First-principles data

Calculations on CuBeSCl in #160 with r²SCAN yield a shear modulus of 37 GPa and a Young's modulus of 96 GPa.

Calculations on Ca2LaYS4 in #10 with r²SCAN yield a shear modulus of 46.6 GPa, a Young's modulus of 116 GPa, a Poisson ratio of 0.24, a density of 3.92 g/cm³, a hydrostatic bulk modulus of 74.5 GPa and a universal anisotropy index of 0.89.

Calculations on KUS3 in Pnma with r²SCAN yield a shear modulus of 23 GPa and a Young's modulus of 60 GPa.

With r²SCAN, we obtain for KSbP2S6 in #4 a shear modulus of 8.6 GPa, a Young's modulus of 21.7 GPa, a Poisson ratio of 0.26, a density of 2.69 g/cm³, a hydrostatic bulk modulus of 14.4 GPa and a universal anisotropy index of 1.1.

With r²SCAN, we obtain for Co3Pd in #139 a shear modulus of 81.2 GPa, a Young's modulus of 214 GPa, a Poisson ratio of 0.32, a density of 9.78 g/cm³, a hydrostatic bulk modulus of 196 GPa and a universal anisotropy index of 1.8.

Calculations on Tb4HfAl15 in #166 with r²SCAN yield a shear modulus of 67.2 GPa, a Young's modulus of 160 GPa, a Poisson ratio of 0.19, a density of 5.42 g/cm³, a hydrostatic bulk modulus of 86.5 GPa and a universal anisotropy index of 0.08.

With r²SCAN, we obtain for Ca4Pd5PtP6 in #71 a shear modulus of 47 GPa and a Young's modulus of 125 GPa.

Calculations on NbAs in #62 with r²SCAN yield a shear modulus of 77.6 GPa and a Young's modulus of 197 GPa.

Calculations on Ag2WMoO6 in #225 with r²SCAN yield a shear modulus of 81 GPa and a Young's modulus of 219 GPa.

Calculations on PtIn6Ge2O9 in #225 with r²SCAN yield a shear modulus of 56.4 GPa, a Young's modulus of 149 GPa, a Poisson ratio of 0.32, a density of 7.56 g/cm³, a hydrostatic bulk modulus of 140 GPa and a universal anisotropy index of 0.47.

Calculations on BaLa2Se3 in #164 with r2SCAN+rVV10 yield a shear modulus of 32.4 GPa, a Young's modulus of 82.8 GPa, a Poisson ratio of 0.28, a density of 5.96 g/cm³, a hydrostatic bulk modulus of 62.1 GPa and a universal anisotropy index of 2.3.

Calculations on Ca2YWO6 in #14 with r2SCAN+U yield a shear modulus of 70.4 GPa, a Young's modulus of 182 GPa, a Poisson ratio of 0.30, a density of 5.74 g/cm³, a hydrostatic bulk modulus of 149 GPa and a universal anisotropy index of 0.18.

Calculations on Sc2N in #166 with r²SCAN yield a shear modulus of 56 GPa and a Young's modulus of 143 GPa.

With r2SCAN+rVV10, we obtain for Y6RhTe5 in #12 a shear modulus of 33.0 GPa, a Young's modulus of 82.0 GPa, a Poisson ratio of 0.24, a density of 6.10 g/cm³, a hydrostatic bulk modulus of 53.5 GPa and a universal anisotropy index of 0.49.

Calculations on RhVO4 in #2 with r²SCAN yield a shear modulus of 97.3 GPa and a Young's modulus of 252 GPa.

Calculations on Mg2PdAu in #225 with r²SCAN yield a shear modulus of 33.8 GPa, a Young's modulus of 91.1 GPa, a Poisson ratio of 0.35, a density of 8.84 g/cm³, a hydrostatic bulk modulus of 99.8 GPa and a universal anisotropy index of 3.1.

Calculations on Rb3SbS3 in #198 with r2SCAN+rVV10 yield a shear modulus of 8.6 GPa, a Young's modulus of 22.0 GPa, a Poisson ratio of 0.29, a density of 3.38 g/cm³, a hydrostatic bulk modulus of 17.2 GPa and a universal anisotropy index of 0.00.

With r²SCAN, we obtain for LaCoGa in P21/c a shear modulus of 29.6 GPa, a Young's modulus of 77.9 GPa, a Poisson ratio of 0.32, a density of 7.16 g/cm³, a hydrostatic bulk modulus of 70.2 GPa and a universal anisotropy index of 0.68.

With r2SCAN+rVV10, we obtain for CrSnV3Te8 in #160 a shear modulus of 22.4 GPa, a Young's modulus of 57.4 GPa, a Poisson ratio of 0.28, a density of 6.14 g/cm³, a hydrostatic bulk modulus of 43.8 GPa and a universal anisotropy index of 0.36.

Calculations on RbCrP2Se3S4 in #5 with r2SCAN+rVV10 yield a shear modulus of 12.2 GPa, a Young's modulus of 31.0 GPa, a Poisson ratio of 0.27, a density of 3.32 g/cm³, a hydrostatic bulk modulus of 20.8 GPa and a universal anisotropy index of 3.2.

Calculations on SrCdGe in Pnma with r²SCAN yield a shear modulus of 30 GPa and a Young's modulus of 75 GPa.

With r²SCAN, we obtain for NaLa2(CO3)3F in #187 a shear modulus of 38.1 GPa, a Young's modulus of 101 GPa, a Poisson ratio of 0.33, a density of 4.26 g/cm³, a hydrostatic bulk modulus of 97.0 GPa and a universal anisotropy index of 0.78.

With r²SCAN, we obtain for Sc2HfTaN4 in #10 a shear modulus of 179 GPa, a Young's modulus of 437 GPa, a Poisson ratio of 0.22, a density of 9.43 g/cm³, a hydrostatic bulk modulus of 261 GPa and a universal anisotropy index of 0.13.

With r2SCAN+U, we obtain for Ba2FeSnO6 in #123 a shear modulus of 97.0 GPa, a Young's modulus of 240 GPa, a Poisson ratio of 0.24, a density of 6.81 g/cm³, a hydrostatic bulk modulus of 153 GPa and a universal anisotropy index of 0.05.